First-principles data

compound  space group  case  theory  remark  result
HfPd4Zn5  P4/mmm  (101) surface, 9.1 Å film  WC  -  density of electronic states g(E) within roughly 0.2 eV on either side of the Fermi level 0.515 states/eV per atom
calcium metagermanate  I4$_1$/a, tetragonal  at 600 K  r²SCAN  -  a-axis lattice thermal conductivity of a single 100 nm grain 2.4 W m-1 K-1; κ$_L$ ∥ b (within one 100 nm grain) 2.4 W m-1 K-1; intragranular κ$_{lat}$ along the c axis (grain size 100 nm) 2.4 W m-1 K-1
CuScZrS4  Imma  -  HSE  -  conduction-band effective mass along the lightest axis 0.24 m₀; electron effective mass along the heaviest direction 0.36 m₀; electron density-of-states effective mass 0.29 m₀; N$_C$ (300 K) 3.9e+18 cm⁻³; effective mass of holes 0.66 m₀; smallest eigenvalue of the hole effective mass tensor 0.53 m₀
PdCu$_4$Ag  F$\bar{4}$3m, cubic  on the lattice of PdCu4In  r²SCAN  -  mean nearest-neighbour distance 2.570 angstrom; mean Ag-site bond distance (CN = 16) 2.883 angstrom
Pt2FeGa  I4/mmm  -  r²SCAN  metallic, and in good metals electrons carry most of the heat  ratio of bulk to shear moduli (K/G) 2.98; P-wave velocity V$_P$ 4.50 km s⁻¹; v$_t$ 2.16 km s⁻¹; Debye velocity 2.43 km s⁻¹; Debye temperature 299 K; amorphous limit of the lattice thermal conductivity 0.84 W m-1 K-1
Au$_6$Zn$_6$Ga  P6/mmm, hexagonal  -  r²SCAN  -  maximum ρλ over the transport axes 15.0 ×10⁻¹⁶ Ω m²
spinel magnesium chromite  -  -  vdW-DF-cx  in its own antiferromagnetic order  net spin moment 0.0 μB per atom
TlY(SO4)2  P-3m1  -  HSE  -  calculated direct gap E$_g$^dir 6.65 eV; calculated band gap with SOC 6.35 eV; calculated E$_g$^dir (with SOC) 6.35 eV